Formula; Symmetry; System; Method; Remark; Result
orthorhombic CoGa3Zr4; No. 25; -; DFT (r2SCAN); -; "energy above hull 67 meV/atom; cohesive energy 5.06 eV/atom; states at Fermi level 0.60 per eV per atom; unenhanced Sommerfeld coefficient 11.28 mJ/(mol K²); density 7.06 g/cm³"
tetragonal CLa2PdRu; No. 123; -; DFT (r2SCAN); -; "energy above hull 88 meV/atom; cohesive energy 5.61 eV/atom; states at Fermi level 0.50 per eV per atom; unenhanced Sommerfeld coefficient 5.90 mJ/(mol K²); density 7.61 g/cm³"
orthorhombic Co2S; No. 63; applied [001]–[100] shear of +4.5%; PBEsol+DMFT; -; electronic heat capacity coefficient γ 9.564 mJ/(mol K²)
Ca3Si; Pnma; -; DFT (r2SCAN); -; "energy above hull 73 meV/atom; cohesive energy 3.06 eV/atom; states at Fermi level 0.23 per eV per atom; unenhanced Sommerfeld coefficient 2.20 mJ/(mol K²); density 1.94 g/cm³"
groutite (HMnO2); -; -; r2SCAN+U; -; "vibrational entropy (50 K) 2.0 J/(mol K); vibrational entropy (100 K) 9.6 J/(mol K); vibrational entropy (200 K) 31.2 J/(mol K); vibrational entropy (298 K) 52.0 J/(mol K); vibrational entropy (600 K) 101.2 J/(mol K); vibrational entropy (1000 K) 144.4 J/(mol K)"
amorphous In15Se77Te8; -; -; r2SCAN+rVV10; a learned potential made the glass; "vibrational entropy at 300 K 5.35 k_B per atom; zero-point energy 22.9 meV/atom"
hexagonal NiPY; No. 194; -; PBEsol+DMFT; -; electronic heat capacity coefficient γ 3.786 mJ/(mol K²)
tetragonal AgPtRu; No. 129; -; DFT (r2SCAN); -; "energy above hull 48 meV/atom; cohesive energy 4.96 eV/atom; states at Fermi level 0.64 per eV per atom; unenhanced Sommerfeld coefficient 4.56 mJ/(mol K²); density 14.7 g/cm³; formation energy with spin-orbit coupling 0.001 eV/atom"
RuIrF6; P312; -; DFT (r2SCAN); -; "vibrational entropy (50 K) 12.0 J/(mol K); vibrational entropy (100 K) 44.8 J/(mol K); vibrational entropy (200 K) 113.6 J/(mol K); vibrational entropy (298 K) 172.0 J/(mol K); vibrational entropy (600 K) 295.2 J/(mol K); vibrational entropy (1000 K) 393.6 J/(mol K)"
monoclinic Au2ISb; No. 12; -; PET-MAD, harmonic, at constant volume, on a structure that the potential relaxed and DFT didn't; -; harmonic heat capacity at 298 K by a learned potential 98.4 J/(mol K)
tetragonal CrRh; No. 123; -; PBEsol+DMFT; -; electronic heat capacity coefficient γ 6.684 mJ/(mol K²)
orthorhombic MoN4Sc2; No. 62; -; PET-MAD, harmonic, on a structure that the potential relaxed and DFT didn't; -; "ratio of the lowest phonon gap's upper edge to its lower (1 if there is no gap) by a learned potential 1.2; zero-point energy by a learned potential 75.3 meV per atom; vibrational entropy at 298 K by a learned potential 116.2 J/(mol K)"
tetragonal GaGePt2Y; No. 129; -; DFT (r2SCAN); -; "energy above hull 16 meV/atom; cohesive energy 5.45 eV/atom; states at Fermi level 0.50 per eV per atom; unenhanced Sommerfeld coefficient 5.90 mJ/(mol K²); density 11.28 g/cm³; formation energy with spin-orbit coupling -0.992 eV/atom"
tetragonal Au6NiZn; No. 123; -; DFT (r2SCAN); -; "energy above hull 64 meV/atom; cohesive energy 3.34 eV/atom; states at Fermi level 0.39 per eV per atom; unenhanced Sommerfeld coefficient 7.44 mJ/(mol K²); density 16.71 g/cm³"
YCo3Si2; Imma; -; DFT (r2SCAN); -; "energy above hull 26 meV/atom; cohesive energy 5.21 eV/atom; states at Fermi level 0.28 per eV per atom; unenhanced Sommerfeld coefficient 4.02 mJ/(mol K²); density 6.70 g/cm³"
orthorhombic HLiNd2O3; No. 71; -; DFT (r2SCAN); -; "vibrational entropy (50 K) 9.1 J/(mol K); vibrational entropy (100 K) 34.3 J/(mol K); vibrational entropy (200 K) 89.6 J/(mol K); vibrational entropy (298 K) 135.1 J/(mol K); vibrational entropy (600 K) 235.2 J/(mol K); vibrational entropy (1000 K) 318.5 J/(mol K)"
Ba3Fe3N5; P-1; -; DFT (r2SCAN); -; "energy above hull 15 meV/atom; cohesive energy 4.56 eV/atom; states at Fermi level 0.19 per eV per atom; unenhanced Sommerfeld coefficient 5.1 mJ/(mol K²); density 5.80 g/cm³"
NiSb (Sb → Bi substitution at 5 of 10 Sb sites); -; -; DFT (r2SCAN); -; "volume change on forming from the elements -18.7 %; heat of formation -0.113 eV/atom; energy above competing phases 0.015 eV/atom"
monoclinic BaBiSn2; No. 8; -; r2SCAN+rVV10; -; "energy above hull 33 meV/atom; cohesive energy 3.47 eV/atom; states at Fermi level 0.45 per eV per atom; unenhanced Sommerfeld coefficient 4.24 mJ/(mol K²); density 7.47 g/cm³; formation energy with spin-orbit coupling -0.549 eV/atom"
hexagonal Ge4MgRh6; No. 187; -; DFT (r2SCAN); -; "energy above hull 2 meV/atom; cohesive energy 5.10 eV/atom; states at Fermi level 0.38 per eV per atom; unenhanced Sommerfeld coefficient 10.0 mJ/(mol K²); density 9.35 g/cm³"
cubic GaNb6W; No. 200; -; DFT (r2SCAN); -; "energy above hull 9 meV/atom; cohesive energy 6.32 eV/atom; states at Fermi level 0.66 per eV per atom; unenhanced Sommerfeld coefficient 12.56 mJ/(mol K²); density 9.66 g/cm³; formation energy with spin-orbit coupling -0.144 eV/atom"
cubic AgCl6EuRb2; No. 225; -; r2SCAN+rVV10; -; "energy above hull 33 meV/atom; cohesive energy 3.53 eV/atom; states at Fermi level 0.36 per eV per atom; unenhanced Sommerfeld coefficient 8.5 mJ/(mol K²); density 3.57 g/cm³"
cubic At6Cs2Pd; No. 225; -; r2SCAN+rVV10; -; "energy above hull 0.0 meV/atom; states at Fermi level 0.33 per eV per atom; unenhanced Sommerfeld coefficient 7.11 mJ/(mol K²); density 7.12 g/cm³; formation energy with spin-orbit coupling -0.767 eV/atom"
orthorhombic CuMn3; No. 59; under uniaxial strain of -2.25% in the [001] direction; PBEsol+DMFT; -; electronic heat capacity coefficient γ 22.976 mJ/(mol K²)